DFT results

cubic InCuTh [F-43m, #216] was studied in DFT (r2SCAN), where its N(E_F) including spin-orbit coupling equals 0.10 per eV per atom.
Within DFT (r2SCAN), orthorhombic Al4Au3Ca2Si2 [Cmmm, #65] is found to have a N(E_F) including spin-orbit coupling of 0.32 per eV per atom.
Within DFT (r2SCAN), Sr2ScAu3Sn4 [P-4m2] is found to have a N(E_F) including spin-orbit coupling of 0.33 per eV per atom.
Within DFT (r2SCAN), monoclinic CuIr2Y2 [C2/c, #15] is found to have a N(E_F) including spin-orbit coupling of 0.52 per eV per atom and a spin-orbit-corrected cohesive energy E_coh of 5.64 eV per atom.
rhombohedral Ti2CTe [R3m, #160] was studied in DFT (r2SCAN), where its N(E_F) including spin-orbit coupling equals 0.23 per eV per atom.
tetragonal AlCoPt2 [I4/mmm, #139] was studied in DFT (r2SCAN), where its N(E_F) including spin-orbit coupling equals 0.25 per eV per atom and its spin-orbit-corrected cohesive energy E_coh equals 5.28 eV per atom.
monoclinic PtCoLa4 [C2/c, #15] was studied in DFT (r2SCAN), where its N(E_F) including spin-orbit coupling equals 0.73 per eV per atom and its spin-orbit-corrected cohesive energy E_coh equals 4.63 eV per atom.
tetragonal AlTa8 [I4/mmm, #139] was studied in DFT (r2SCAN), where its N(E_F) including spin-orbit coupling equals 1.03 per eV per atom and its spin-orbit-corrected cohesive energy E_coh equals 7.14 eV per atom.
Within DFT (r2SCAN), HfPt3Zn2 [P-3m1] is found to have a N(E_F) including spin-orbit coupling of 0.38 per eV per atom and a spin-orbit-corrected cohesive energy E_coh of 4.83 eV per atom.
tetragonal Pt9Zr2Sb [P4/mmm, #123] was studied in DFT (r2SCAN), where its N(E_F) including spin-orbit coupling equals 0.31 per eV per atom.
luberoite (Pt5Se4) was studied in DFT (r2SCAN), where its N(E_F) including spin-orbit coupling equals 0.31 per eV per atom.
Within DFT (r2SCAN), rhombohedral Al2ZnAu4Ca [R-3m, #166] is found to have a N(E_F) including spin-orbit coupling of 0.31 per eV per atom.